Computed values

[PBE+D3] rock-salt KBr in Fm-3m: conventional cell volume = 298.5 Å³, number of formula units Z = 4
[r2SCAN+U] Ba2Bi2O5 in No. 58: volume of the conventional unit cell = 654.8 Å³, number of formula units Z = 4
[GGA-PBE] GeWO5 in No. 51: unit cell volume = 178.4 Å³, number of formula units Z = 2, volume per atom = 12.74 Å³
[GGA-PBEsol] MoCu2Al in P2/m: unit-cell volume (Z = 1) = 53.57 Å³
[SevenNet-l3i5 (machine-learned potential)] WNi3 in Pm-3n: cell volume V (Z = 2) = 98.89 Å³, volume per atom = 12.36 Å³
[r2SCAN meta-GGA] Ge in P-3m1: unit-cell volume = 459.4 Å³, number of atoms in the cell = 20
[GGA-PBEsol] B5PN2Sb2 in No. 119: cell volume V (20 atoms) = 224.6 Å³
[rev-vdW-DF2] Rb2WI6 in Fm-3m: conventional cell volume (Z = 4) = 1396 Å³, volume per atom = 38.79 Å³
[GGA-PBEsol] CsTlSnF6 in No. 156: unit cell volume = 170.1 Å³, number of formula units Z = 1
[r2SCAN+rVV10] Ba(SeH)2 in No. 15: volume of the unit cell (Z = 4) = 488.6 Å³
[PET-OMat-S (machine-learned potential)] Ga3BN3P in No. 8: volume of the conventional unit cell = 193.8 Å³, number of atoms in the cell = 16
[PET-OMat-S (machine-learned potential)] Ir4Co8NiPt in C2: volume of the unit cell (28 atoms) = 343.2 Å³
[r2SCAN+rVV10] Ba4SbAsI2 in No. 10: conventional cell volume = 346.2 Å³, number of atoms in the cell = 8
[SevenNet-0 (machine-learned potential)] Zr3GeO in No. 63: unit cell volume (20 atoms) = 337.2 Å³, volume per atom = 16.86 Å³
[r2SCAN meta-GGA] Ni4Zn3Ge in No. 229: conventional cell volume (Z = 2) = 187.0 Å³
[GGA-PBEsol] ZrNbN2 in No. 123: cell volume V = 44.52 Å³, number of formula units Z = 1
[GGA-PBEsol] LaPd2In in P63/mmc: unit cell volume = 170.7 Å³, number of atoms in the cell = 8
[optB86b-vdW+U] BaAuGe in No. 187: conventional cell volume (Z = 1) = 83.76 Å³
[GGA-PBEsol] GaSb in P63/mmc: unit cell volume (4 atoms) = 92.89 Å³, volume per atom = 23.22 Å³
[r2SCAN0] delta′-LiAl3: cell volume V = 64.04 Å³, number of formula units Z = 1
[r2SCAN+rVV10] GaO(NH2) in No. 3: volume of the conventional unit cell = 42.00 Å³, number of formula units Z = 1
[r2SCAN meta-GGA] CaGaPb in No. 194: volume of the unit cell (12 atoms) = 319.7 Å³, volume per atom = 26.64 Å³
[GGA-PBE] Na2NiO2 in No. 36: volume of the conventional unit cell = 243.8 Å³, number of formula units Z = 4
[HISS] Zr4Mo4SiGe3 in No. 6: volume of the unit cell = 203.8 Å³, number of atoms in the cell = 12
[r2SCAN meta-GGA] Pd5Te2 in No. 12: cell volume = 490.3 Å³, number of atoms in the cell = 28
[r2SCAN meta-GGA] Mg6PdTe35O78 in P1: conventional cell volume (Z = 1) = 1716 Å³, volume per atom = 14.30 Å³
[GGA-PBEsol] LiSbTe2 in No. 164: conventional cell volume = 109.8 Å³, number of formula units Z = 1
[GGA-PBEsol] Na2GeBr4 in No. 65: conventional cell volume = 408.2 Å³, number of formula units Z = 2
[LDA+SOC] IrRhCdAl in No. 216: cell volume V = 229.8 Å³, number of atoms in the cell = 16
[PET-MAD-S 1.6 (machine-learned potential)] NbC in No. 71: cell volume V = 45.57 Å³, number of atoms in the cell = 4
[GGA-PBEsol] NbPtSi in No. 74: conventional cell volume = 177.3 Å³, number of atoms in the cell = 12, volume per atom = 14.77 Å³
[r2SCAN+U] NaCeNiF6 in No. 163: volume of the conventional unit cell (Z = 2) = 256.0 Å³